{"compound": "NiFeN", "space_group": "P4/mmm", "method": "DFT (r2SCAN)", "3d-projected electron count per Ni site in the occupied bands": 8.8, "nickel 3d band centre (filled states only, Fermi level at zero) [eV]": -1.91, "3d-projected electron count per Fe site in the occupied bands": 6.4, "iron 3d band centre (filled states only, Fermi level at zero) [eV]": -3.54, "2p-projected electron count per N site in the occupied bands": 4.4, "nitrogen 2p band centre (filled states only, Fermi level at zero) [eV]": -6.35}
{"compound": "Rh2ZnGe", "space_group": "Fm-3m", "system": "(100) facet, top layer half a layer of ZnGe, then 2 Rh", "method": "DFT (r2SCAN)", "surface formation energy [J/m2]": 1.55}
{"compound": "Ga2S5", "space_group": "C2/c", "method": "HSE06+D3", "computed energy band gap [eV]": 2.55}
{"compound": "MgCd4Te5", "space_group": "I-4m2", "system": "Te antisite on the Cd site, at (0, 0, 0.4), Wyckoff 4e, for the growth condition that minimizes the defect's E_f", "method": "r2SCAN+rVV10 with HSE06 band edges", "remark": "further charges may be stable", "formation energy in the +2 charge state with the Fermi level at the valence band maximum [eV]": 0.94, "formation energy in the +1 charge state with the Fermi level at the valence band maximum [eV]": 1.13, "formation energy in the 0 charge state with the Fermi level at the valence band maximum [eV]": 1.62, "formation energy in the -1 charge state with the Fermi level at the valence band maximum [eV]": 3.06, "formation energy in the -2 charge state with the Fermi level at the valence band maximum [eV]": 4.35}